First-principles data

crystal	symmetry	method	result
GaAlO3	Cm	r2SCAN+rVV10	volume of the unit cell 197.3 Å³; number of atoms in the cell 20
Hf2TiN3	P-3m1	DFT (PBE)	volume of the unit cell 66.18 Å³; number of formula units Z 1
delta-TaN	Fm-3m	PET-OMAD-S (machine-learned potential)	volume of the unit cell 83.70 Å³; number of atoms in the cell 8
NiAu2In	P4/mmm	vdW-DF-C09	volume of the unit cell (Z = 1) 65.67 Å³
spinel Co3O4	-	r2SCAN+U	volume of the unit cell 528.6 Å³; number of atoms in the cell 56
CdNbPt2	P4/mmm	r2SCAN-L	volume of the unit cell (Z = 1) 68.00 Å³
La3InS	Pm-3m	SCAN	volume of the unit cell 165.6 Å³; number of atoms in the cell 5
Ba2Au5Sb2As	P-4m2	DFT (PBEsol)	volume of the unit cell (Z = 1) 252.7 Å³; volume per atom 25.27 Å³
Ti4GeSiN2	P-6m2	DFT (r2SCAN)	volume of the unit cell (8 atoms) 100.4 Å³
TaNb2C3	P4/nmm	PET-OMat-S (machine-learned potential)	volume of the unit cell 136.3 Å³; number of formula units Z 2; volume per atom 11.36 Å³
Mn2PtO6	P42/mnm	DFT (r2SCAN)	volume of the unit cell (Z = 2) 175.0 Å³
ZnSeF	C2	hybrid DFT (HSE06)	volume of the unit cell (12 atoms) 273.9 Å³
Ba2Ca3Bi2O2	P-4m2	DFT (r2SCAN)	volume of the unit cell (9 atoms) 258.4 Å³
Ba3Ir2MnO9	P63/mmc	PBE+U	volume of the unit cell 429.0 Å³; number of formula units Z 2
Sr3ZnN	Pm-3m	mBEEF	volume of the unit cell (Z = 1) 145.7 Å³
BaPbHf2O6	I4mm	DFT (LDA)	volume of the unit cell (Z = 2) 277.0 Å³
BaSrTi2O6	Fm-3m	DFT (PBEsol)	volume of the unit cell (40 atoms) 490.2 Å³; volume per atom 12.25 Å³
ErNb2Fe9	R-3m	DFT (r2SCAN)	volume of the unit cell (hexagonal axes) 500.0 Å³; number of atoms in the cell 36
cubic antiperovskite Mg3SbN	-	r2SCAN+rVV10	volume of the unit cell (5 atoms) 81.40 Å³
YB	R-3m	r2SCAN+D4	volume of the unit cell (hexagonal axes, 12 atoms) 204.7 Å³; volume per atom 17.06 Å³
Ni2PtZn	P4/mmm	DFT (r2SCAN)	volume of the unit cell 49.64 Å³; number of formula units Z 1; volume per atom 12.41 Å³
Be2Ge2As3P	C2	hybrid DFT (HSE06)	volume of the unit cell 305.6 Å³; number of formula units Z 2; volume per atom 19.10 Å³
RuNi2Si6	P-3m1	DFT (LDA)	volume of the unit cell (9 atoms) 120.9 Å³
Mn3Ni2Si	Fd-3m	DFT (PBE)	volume of the unit cell 1215 Å³; number of atoms in the cell 96
ZnS	P63mc	DFT (r2SCAN)	volume of the unit cell (Z = 16) 626.2 Å³
RuNi6Ag3	P3m1	DFT (PBEsol)	volume of the unit cell (Z = 1) 127.1 Å³
Pb7STe6	C2/m	PET-OMAD-S (machine-learned potential)	volume of the unit cell 903.1 Å³; number of formula units Z 2; volume per atom 32.25 Å³
Cs2GeI2Cl4	I4/mmm	r2SCAN+rVV10	volume of the unit cell 591.3 Å³; number of atoms in the cell 18
HfTiZr4N2	C2/m	SevenNet-l3i5 (machine-learned potential)	volume of the unit cell 280.3 Å³; number of formula units Z 2; volume per atom 17.52 Å³
Cs3Ca2I2Br5	I4/mmm	DFT (r2SCAN)	volume of the unit cell 997.7 Å³; number of atoms in the cell 24
GaV2O4	I41md	r2SCAN+U	volume of the unit cell 293.7 Å³; number of formula units Z 4; volume per atom 10.49 Å³
GaB2NAs2	P3m1	DFT (PBEsol)	volume of the unit cell (6 atoms) 78.00 Å³